Simulation summary

Compound; System; Theory; Frequency below which heat is carried (50%) [cm-1]; Frequency below which heat is carried (90%) [cm-1]
brownmillerite Ca₂Cr₂O₅; at 600 K; r2SCAN+U; 71; 396